Calculated properties

* non-crystalline NiPd: DFT-r2SCAN (remark: a learned potential made the glass; some cells are partly ordered) density of states at the Fermi level 2.4 per eV per atom, unrenormalized Sommerfeld coefficient γ 6.9 ×10⁻⁴ k_B/K per atom
* non-crystalline La-Ca-Ti (30 at.% Ca and 26 at.% Ti, balance La): DFT-r2SCAN (remark: a learned potential made the glass; the alloy has partly unmixed) density of states at the Fermi level 1.3 per eV per atom, unrenormalized Sommerfeld coefficient γ 3.6 ×10⁻⁴ k_B/K per atom
* amorphous W74N21Al5: DFT-r2SCAN (remark: a learned potential made the glass) density of states at the Fermi level 0.50 per eV per atom, unrenormalized Sommerfeld coefficient γ 1.4 ×10⁻⁴ k_B/K per atom
* amorphous W50Ni25P25: DFT-r2SCAN (remark: a learned potential made the glass) density of states at the Fermi level 0.57 per eV per atom, unrenormalized Sommerfeld coefficient γ 1.6 ×10⁻⁴ k_B/K per atom